Simulation summary

Tl(0001)/NbC(001) interface; r²SCAN+rVV10; work of separation 0.940 J/m²; work of adhesion (at most twice the metal's surface energy) 0.938 J/m²; spacing 2.78 Å
SrF2(111) [Fm-3m]/Bi2Se3(0001) [R-3m] junction; r²SCAN+rVV10; work of separation 0.284 J/m²; shortest distance across 3.41 Å; interface dipole 0.290 eV
P42/mnm IrO2(101) on P63/mmc Re(10-10); r²SCAN+rVV10; work of separation 4.36 J/m²; shortest distance across 2.17 Å; contact potential 0.56 eV
Pt2Si(100) [I4/mmm]/Cu6Sn5(100) [C2/c] junction; r²SCAN+rVV10; work of separation 2.29 J/m²; shortest distance across 2.40 Å; contact potential 0.71 eV
Cs2O(0001) [R-3m]/InGaO3(0001) [P63/mmc] junction; r²SCAN+rVV10; work of separation 0.604 J/m²; shortest distance across 2.90 Å; interface dipole -2.29 eV
I-42d CuAlSe2(103) on I-42d CuInS2(103), fit 4; r²SCAN+rVV10; work of separation 1.76 J/m²; shortest distance across 2.24 Å; interface dipole -0.10 eV
AlInN2(010) [Pmc21] [wurtzite (10-10)]/TmN(100) [Fm-3m] junction; r²SCAN+rVV10; work of separation 1.35 J/m²; shortest distance across 2.33 Å; interface dipole 0.80 eV
R-3m RbTmS2(0001) on Pm-3m KMgF3(100); r²SCAN+rVV10; work of separation 0.227 J/m²; shortest distance across 2.84 Å; interface dipole -0.0738 eV